Calculations on a (100) slab of tetragonal Na3SbS4 (space group No. 114) (film 10.6 angstroms in thickness) with LDA yield a conduction band minimum below the vacuum level of 4.16 eV. With HSE, we obtain for a (110) slab of lithiowodginite (Ta3LiO8) (O-terminated, with O beneath, from the bulk band edges) a conduction band minimum below the vacuum level of 5.20 eV. Calculations on the (110) surface of CuBC4N4 (space group P-43m) (ending in N over C, from the bulk band edges) with r²SCAN yield a conduction band minimum below the vacuum level of 3.90 eV. Calculations on the (11-20) surface of BaV2F6 (space group P-31m) (11.0 Å film) with GGA-PBEsol (remark: not the ground state) yield a conduction band minimum below the vacuum level of 2.43 eV. Calculations on a (001) slab of Al3AgAs2Te2 (space group No. 115) (terminated by a half layer of Ag, with Te beneath, from the bulk band edges) with r2SCAN+rVV10 yield a conduction band minimum below the vacuum level of 3.34 eV. Calculations on the (001) surface of K2NdP2S7 (space group P21/c) (ending in S over S and K, from the bulk band edges) with r2SCAN+rVV10 (remark: 4f levels left out) yield a conduction band minimum below the vacuum level of 3.66 eV. With HSE, we obtain for the (102) surface of KSn2Cl5 (space group I4/mcm) (ending in Sn over Cl, from the bulk band edges) a conduction band minimum below the vacuum level of 2.87 eV. Calculations on a (21-30) slab of CdS (space group No. 186) (terminated by a half layer of CdS, with CdS beneath, from the bulk band edges) with HSE yield a conduction band minimum below the vacuum level of 4.53 eV. When CdS (wurtzite, P63mc) is measured, the surface electron affinity is 4.73 eV. With HSE, we obtain for a (11-20) slab of MoSc3O6 (space group No. 148) (O-terminated, with 2 Sc beneath, from the bulk band edges) a conduction band minimum below the vacuum level of 1.85 eV. With r²SCAN, we obtain for a (10-1) slab of Ca4SiN4 (space group No. 14) (Si-terminated, with N beneath, from the bulk band edges) a conduction band minimum below the vacuum level of 2.12 eV. Calculations on a (110) slab of IrPdSr3O6 (space group No. 15) (Pd-terminated, with O beneath, from the bulk band edges) with HSE yield a conduction band minimum below the vacuum level of 2.84 eV. With HSE, we obtain for a (111) slab of FeSi-type OsSi (space group No. 198) (terminated by a half layer of Os, with Si beneath, from the bulk band edges) a conduction band minimum below the vacuum level of 4.18 eV.